Calculated properties

crystal  symmetry  functional  result
Cs2CaCdI6  P-3m1  r2SCAN+rVV10  average Bader volume of Cs 43.1 Å^3; average Bader volume of Ca 13.9 Å^3; average Bader volume of Cd 18.4 Å^3; average Bader volume of I 51.6 Å^3
Ag1 Ba2 O6 Te1  Fm-3m  r²SCAN  average Bader volume of Ag 13.7 Å^3; average Bader volume of Ba 22.5 Å^3; average Bader volume of Te 8.5 Å^3; average Bader volume of O 13.1 Å^3